Calculated properties

Nb3MoCo2 in Fmm2; DFT (r2SCAN); principal component of the electric field gradient at the molybdenum site: -2.44 ×10²¹ V/m²; EFG asymmetry parameter η at the Mo site: 0.63; magnitude of e²qQ/h at the Mo site: 1.30 MHz; highest nuclear quadrupole resonance frequency of molybdenum: 0.366 MHz; principal component of the electric field gradient at the cobalt site: 1.17 ×10²¹ V/m²; EFG asymmetry parameter η at the Co site: 0.76
triclinic C30H22N2S6 in P-1, triclinic; r2SCAN+rVV10; principal component of the electric field gradient at the nitrogen site: -5.68 ×10²¹ V/m²; EFG asymmetry parameter η at the N site: 0.17; magnitude of e²qQ/h at the N site: 2.81 MHz; highest nuclear quadrupole resonance frequency of nitrogen: 2.22 MHz